Computed values

When CrZrSbO6 [#163] is calculated with r2SCAN+U, the ΔH_f is -2.57 eV/atom.

We ran r2SCAN+rVV10 on La2SiO5(010) on top of bcc W(100) (remark: this method missed its lab check) and found that its static relative permittivity of the film normal to the interface is 14.7.

We ran r2SCAN+rVV10 with HSE06 band edges on F-43m ZnSe(100) on I-4 ZnGa2Se4(100) and found that its valence band offset E_v(ZnSe) − E_v(ZnGa2Se4) is 0.120 eV and its conduction band offset E_c(ZnSe) − E_c(ZnGa2Se4) is 0.0334 eV.

When Hg6SeTe5 [Pmm2] is calculated with r2SCAN, the ΔH_f is -0.20 eV/atom.

We ran r2SCAN+rVV10 on CsHg3Br7 [C2/m] and found that its nearest-neighbour bond length d(Hg–Br) is 2.47 angstrom and its nearest-neighbour bond length d(Cs–Br) is 3.43 angstrom.

When La3YS4 [#65] is calculated with PBEsol, the intrinsic resistivity at 300 K is 17.0 μΩ cm.

We ran r2SCAN+rVV10 on NpSn2F8 [#12] and found that its electron effective mass is 33.00 m_e.

When Sc3Cu7Zn2 [#166] is calculated with r2SCAN, the σ_abs/V for a small spherical nanoparticle in water at λ = 400–700 nm is 25 μm²/μm³ and the σ_abs/V for a small spherical nanoparticle in water at λ = 700–1350 nm is 4.4 μm²/μm³.

When Mg2Si2P3Bi [#5] is calculated with r2SCAN+D4, the softest optical mode frequency at q = 0 (negative if unstable) is 84.39 cm-1.

We ran HSE06 on SrIrGe2 [#166] and found that its near-Fermi-level density of states (DOS, window half-width ≈ 0.2 eV) is 0.459 states/eV per atom and its Fermi velocity averaged over the Fermi surface is 4.911 10⁵ m/s.

We ran r2SCAN on Sr4MgFe2O6S2 [#115] and found that its ΔH_f is -2.40 eV/atom.

When amorphous Sn0.53In0.35Zn0.12O1.7 is calculated with r2SCAN+rVV10 (remark: a learned potential made the glass), the isochoric specific heat capacity from harmonic phonons at 500 K is 0.439 J/(g K) and the isochoric specific heat capacity from harmonic phonons at 600 K is 0.453 J/(g K).

When Sr(Ag) in AgMoO2(PO4) [#14] (site 4e at 0.08 0.21 0.13) is calculated with r2SCAN with HSE06 band edges (remark: further charges may be stable), the number of unpaired spins in charge state +1 is 0.00 and the number of unpaired spins in charge state 0 is 1.

We ran r2SCAN on TaRh6In5 [Cmmm] and found that its magnetization M is 0.00 μ_B/atom.

When IrCu [#166] is calculated with MACE-MPA-0 (machine-learned potential), the stiffness matrix element C44 is 71.01 GPa, the isotropic Poisson ratio (VRH) is 0.329, the v_L (polycrystal) is 4.863 km/s, the S-wave velocity of the polycrystalline material is 2.455 km/s and the Debye temperature Θ_D from the average sound velocity is 345.2 K.

When PbSnO3/SrSnO3 on PbSnO3(001) is calculated with a dielectric-dependent hybrid+SOC (remark: this method failed a lab check: barrier for electrons), the conduction band offset E_c(SrSnO3) − E_c(PbSnO3) is -0.023 eV.